DFT results

tetragonal BiNa2SbSe4 [I-4m2] by r²SCAN+rVV10 → calculated energy band gap 0.22 eV
rhombohedral MgS2Se2Zn3 [R3m] by CAM-B3LYP+SOC → calculated minimum direct band gap 5.116 eV
trigonal CaNi2P2Y [P-3m1] by r2SCAN → unscreened intraband plasma energy 3.78 eV, minimum Drude plasma frequency over polarization directions 0.58 eV, lowest plasmon energy ħω_pl 16.42 eV, solar absorptance at zero transmittance 49 %, visible light transmission (VLT) through a 10 nm film 38 %, hyperbolic bandwidth 0.16 eV
triclinic O9P2Ti2 [P-1] by r2SCAN → second-order elastic constant C44 24.2 GPa, second-order elastic constant C55 42.1 GPa, second-order elastic constant C66 23.7 GPa, second-order elastic constant C14 2.8 GPa, second-order elastic constant C15 33.1 GPa, second-order elastic constant C16 10.0 GPa
hexagonal Mg6MnN5 [P63/mcm] by r2SCAN (remark: elastically unstable) → ρ 3.07 g/cm^3
orthorhombic Ba2InSe5Y [Cmc21], (100) slab, outermost layer Ba2InSe5Y, subsurface Ba2InSe5Y, from the bulk band edges by HSE06 → VBM depth below vacuum 5.36 eV
tetragonal FeGa2Pt4Zn [P4/mmm] by r2SCAN → maximum spin moment within an atomic sphere 3.30 μ_B
sodalite-type Mg4N12P6S, Al-on-Mg substitution (AlMg) by r²SCAN with HSE06 band edges → zero-phonon line for hole capture in charge state -1 5.20 eV, lattice reorganization energy λ (h⁺ capture, initial q = -1) 1.62 eV, photoluminescence peak energy for radiative recombination of a valence-band hole with the defect in charge state -1 3.58 eV, spectral width of the emission at T = 300 K (h⁺ capture, initial q = -1) 0.78 eV